Computed values

[r2SCAN+rVV10] AuAgC4S4O12F12 [C2/c]: area-normalized exfoliation energy = 10.2 meV Å⁻², exfoliation energy E_exf = 12 meV per atom, monolayer IP = 6.54 eV
[r2SCAN+rVV10] GaSF [P3m1]: area-normalized exfoliation energy = 29.4 meV Å⁻², exfoliation energy E_exf = 112 meV per atom, ΔV_vac across the monolayer = 3.28 eV, monolayer thickness t (top to bottom atomic plane) = 2.71 angstrom, layer strain upon isolation from the bulk = -0.5 %
[r2SCAN+rVV10] In2Bi2Se5 [P-3m1]: area-normalized exfoliation energy = 19.2 meV Å⁻², exfoliation energy E_exf = 32 meV per atom, monolayer DOS at EF = 0.14 per eV per atom, monolayer band overlap = 0.29 eV, work function W of the 2D sheet = 4.78 eV
[r2SCAN+rVV10] TaS3 [P21/m]: area-normalized exfoliation energy = 23.6 meV Å⁻², exfoliation energy E_exf = 49 meV per atom, monolayer DOS at EF = 0.10 per eV per atom, work function W of the 2D sheet = 4.89 eV, monolayer thickness t (top to bottom atomic plane) = 7.39 angstrom
[r2SCAN+rVV10] NiTa2Se5 [Cmcm]: area-normalized exfoliation energy = 20.3 meV Å⁻², exfoliation energy E_exf = 69 meV per atom, monolayer DOS at EF = 0.20 per eV per atom, monolayer band overlap = 0.06 eV, work function W of the 2D sheet = 5.11 eV
[r2SCAN+rVV10] NpS2Cl2 [C2/m]: area-normalized exfoliation energy = 13.4 meV Å⁻², exfoliation energy E_exf = 58 meV per atom, monolayer IP = 6.48 eV
[r2SCAN+rVV10] Pb2CdO2At2 [C2/m]: area-normalized exfoliation energy = 22.0 meV Å⁻², exfoliation energy E_exf = 81 meV per atom, monolayer IP = 5.42 eV
[r2SCAN+rVV10] C12H14O4Zn [Cc]: area-normalized exfoliation energy = 13.4 meV Å⁻², exfoliation energy E_exf = 11 meV per atom, monolayer IP = 6.33 eV, electron affinity EEA of the free-standing monolayer = 1.17 eV, monolayer thickness t (top to bottom atomic plane) = 10.91 angstrom